Ag2 Al1 Ba1 Te4 (I4̄2m, no. 121) by r2SCAN+rVV10 -> mean atoms-in-molecules (AIM) basin volume for Ag 24.8 Å³, mean atoms-in-molecules (AIM) basin volume for Ba 27.9 Å³, mean atoms-in-molecules (AIM) basin volume for Al 7.9 Å³, mean atoms-in-molecules (AIM) basin volume for Te 41.0 Å³
Gd3 O10 Os2 (P1̄, no. 2) by r²SCAN -> plasma frequency 0.51 eV, RMS Fermi velocity 0.81 ×10⁵ m/s, product of electrical resistivity ρ and carrier mean free path λ 164 ×10⁻¹⁶ Ω m², minimum plasma frequency 0.38 eV, largest principal plasma frequency 0.69 eV, figure of merit ρλ along the optimal transport axis 97.6 ×10⁻¹⁶ Ω m²